Simulation summary

Li₂CdSiSeS₂Te (space group P1, triclinic) | r²SCAN | average bond length from S to its 4 closest atoms 2.400 Å